Q: What does LDA (VWN) give for tetragonal iron cobalt germanide Fe₃Co₄Ge (P4/mmm) (under an applied pressure of 2 GPa)?
A: The electronic DOS in a window of about ±0.2 eV centered on the Fermi energy is 0.919 states/eV per atom, the DOS spin polarization near EF is -58.32 % and the maximum spin magnetic moment on a single atom is 2.760 μB.

Q: What does r²SCAN give for monoclinic cadmium metavanadate (C2/m)?
A: The strongest infrared line wavenumber is 510 cm-1, the integrated IR intensity (strongest peak) is 3099 km/mol, the summed IR intensity ΣI_IR is 9442 km/mol and the wavenumber of the highest-lying longitudinal polar phonon is 1038 cm-1.